1. Heusler LiAg2In (Fm-3m): TM unit cell volume (16 atoms) 275.3 Å³
2. TaTiW4 (C2/m): DFT (PBEsol) unit-cell volume 191.2 Å³, number of atoms in the cell 12
3. Pb₆C₅Ge (#8): PET-OMat-S (machine-learned potential) cell volume 509.0 Å³, number of formula units Z 2
4. PtAlSn (#216): r2SCAN-L unit cell volume 237.4 Å³, number of formula units Z 4
5. hcp In (#194): PET-OMat-S (machine-learned potential) volume of the unit cell (2 atoms) 55.56 Å³, volume per atom 27.78 Å³
6. Na₃GdBr₆ (#148): r2SCAN+rVV10 conventional cell volume (hexagonal axes, 30 atoms) 919.8 Å³, volume per atom 30.66 Å³
7. TiNbN₂ (#25): vdW-DF-cx volume of the unit cell (4 atoms) 40.91 Å³
8. Fe3Co3Pt2 (Pmmm): EAM (force field) conventional cell volume (8 atoms) 94.94 Å³
9. LaAuO3 (P21/m): r2SCAN+rVV10 cell volume (Z = 2) 155.4 Å³
10. Sc₂HfCu₂ (#164): HSEsol volume of the conventional unit cell (5 atoms) 95.23 Å³
11. Ta₂Nb₂C₅ (#8): DFT (r2SCAN) conventional cell volume (Z = 2) 218.4 Å³, volume per atom 12.13 Å³
12. CdGeTeO₆ (#163): DFT (r2SCAN) cell volume V 215.3 Å³, number of atoms in the cell 18
13. AlV2O4 (Cmmm): DFT (r2SCAN) unit-cell volume (Z = 2) 141.5 Å³
14. Sn₂OFBr (#67): DFT (PBEsol) volume of the conventional unit cell (Z = 4) 394.8 Å³, volume per atom 19.74 Å³
15. B2 YRh (#221): DFT (PBE) conventional cell volume 40.56 Å³, number of formula units Z 1, volume per atom 20.28 Å³
16. CeMnGe (#129): DFT (PBE) unit cell volume (6 atoms) 123.1 Å³
17. ZnIn₂GeN₄ (#121): DFT (r2SCAN) volume of the conventional unit cell (16 atoms) 214.1 Å³
18. CaSnO₂ (#160): DFT (r2SCAN) unit cell volume (hexagonal axes) 202.1 Å³, number of formula units Z 3
19. KNbPdTe3 (P21/m): r2SCAN+rVV10 unit-cell volume (Z = 2) 332.8 Å³
20. Ir₂AgZn₃ (#65): DFT (PBEsol) volume of the conventional unit cell 166.0 Å³, number of atoms in the cell 12, volume per atom 13.83 Å³
21. alpha-TiNBr: r2SCAN+D4 unit-cell volume (Z = 2) 110.7 Å³
22. PdPt₂ (#71): DFT (PBEsol) volume of the conventional unit cell (Z = 2) 88.92 Å³, volume per atom 14.82 Å³
23. WMo₃S₈ (#44): PBE+D3(BJ) unit-cell volume 415.3 Å³, number of formula units Z 2, volume per atom 17.30 Å³
24. LaNiSb (P63mc): DFT (r2SCAN) unit cell volume 142.9 Å³, number of atoms in the cell 6
25. In₃P₂As (#44): r2SCAN+D3(BJ) volume of the conventional unit cell 314.5 Å³, number of formula units Z 2
26. Ni₄SiGe (#31): PET-OMat-S (machine-learned potential) cell volume 137.3 Å³, number of atoms in the cell 12
27. IrCoSi₂ (#123): DFT (PBEsol) volume of the conventional unit cell (Z = 1) 47.03 Å³, volume per atom 11.76 Å³
28. SnO₂ (#152): DFT (PBE) unit cell volume (Z = 3) 165.0 Å³, volume per atom 18.34 Å³
29. HgZn3Se4 (P-43m): DFT (r2SCAN) unit cell volume 194.3 Å³, number of atoms in the cell 8
30. PbTiO₃ (#140): MACE-MPA-0 (machine-learned potential) unit-cell volume (20 atoms) 251.1 Å³, volume per atom 12.55 Å³
31. BaHfS₃ (#12): rev-vdW-DF2 volume of the conventional unit cell 506.8 Å³, number of atoms in the cell 20
32. Ca2LaMgN (P4/mmm): r2SCAN+rVV10 unit cell volume 130.1 Å³, number of formula units Z 1